DFT-r2SCAN run on Sr₂CoAuP₂ [P6̄m2] (remark: doubtful) finished: net magnetic moment = 0.28 μB per atom